DFT results

[r2SCAN+rVV10] Cu₂MgSiTe₄ [I4̄2m]: phonon contribution to the entropy (T = 50 K) = 50.4 J/(mol K), phonon contribution to the entropy (T = 100 K) = 123.2 J/(mol K), phonon contribution to the entropy (T = 200 K) = 232.0 J/(mol K), phonon contribution to the entropy (T = 298 K) = 304.8 J/(mol K), phonon contribution to the entropy (T = 600 K) = 440.0 J/(mol K), phonon contribution to the entropy (T = 1000 K) = 540.8 J/(mol K)
[DFT-r2SCAN] Ni2CuZn [P4/mmm]: hull distance = 28 meV atom⁻¹, cohesive energy = 3.77 eV per atom, electronic density of states at the Fermi level N(E_F) = 0.24 per eV per atom, Sommerfeld constant without mass enhancement = 2.28 mJ/(mol K²), mass per unit volume = 9.14 g/cm³